crystal & symmetry & system & functional & average lattice thermal conductivity at 300 K for a grain size of 20 nm (BTE, r2SCAN, atomic mass of one element modified) [W/m-K] \\
\hline
chalcopyrite MgSiN2 & I-42d & temperature: 300, grain: 20, mass of: Si, mass: 72.6 & Boltzmann equation in r2SCAN+rVV10, with Si's mass set to 72.6 & 13.35 \\